When tetragonal Al2Sc2YN5 (I4/mmm) is calculated with DFT-PBEsol, the unit cell volume (20 atoms) is 220.2 Å³.
We ran MACE-MPA-0 (machine-learned potential) on tetragonal Mg2LaKO4 (P4/mmm) and found that its unit cell volume is 122.9 Å³ and its number of formula units Z is 1.
When tetragonal Cd2Cu4MnTi6 (I4/mmm) is calculated with DFT-r2SCAN, the unit cell volume (Z = 2) is 393.9 Å³.
When monoclinic InAlSSe2 (Cc) is calculated with PET-OMat-S (machine-learned potential), the cell volume V is 550.5 Å³ and the number of formula units Z is 4.
When Ba2Pt4AgGe3 (P-4m2) is calculated with DFT-r2SCAN, the cell volume (Z = 1) is 212.6 Å³.
We ran DFT-PBEsol on Pb5SnS6 (C2/m) and found that its cell volume V (Z = 2) is 608.9 Å³.
When orthorhombic CoMoW (Fddd) is calculated with DFT-r2SCAN, the unit cell volume is 667.2 Å³, the number of formula units Z is 16 and the volume per atom is 13.90 Å³.
When orthorhombic PdCs2Sb2 (Cmcm) is calculated with DFT-r2SCAN, the volume of the conventional unit cell (20 atoms) is 800.8 Å³.
We ran DFT-r2SCAN on Ru2MnGe (P4/mmm) and found that its conventional cell volume (4 atoms) is 53.32 Å³.
We ran DFT-r2SCAN on MgPtAl (P63/mmc) and found that its cell volume (6 atoms) is 95.50 Å³ and its volume per atom is 15.92 Å³.
When HfZrSe3Te (P3m1) is calculated with r2SCAN+D3(BJ), the unit-cell volume is 160.2 Å³ and the number of formula units Z is 1.
We ran DFT-r2SCAN on cubic AlMnLa2Se6 (Fm-3m) and found that its cell volume is 954.6 Å³ and its number of atoms in the cell is 40.